First-principles data

[DFT-r2SCAN] monoclinic yttrium zirconium nitride (YZr5N4) (C2/m), silicon interstitial: binding energy of an extra silicon atom to the host lattice = -0.10 eV, ΔV on adding one Si atom = 16.0 Å³, change in total cell magnetisation on addition of one silicon atom = 0.00 Bohr magnetons